| Compound | Space group | Method | Enthalpy of formation [eV per atom] |
|---|---|---|---|
| K$_{2}$PbPuCl$_{8}$ | Pmmm, orthorhombic | r2SCAN+rVV10 | -2.01 |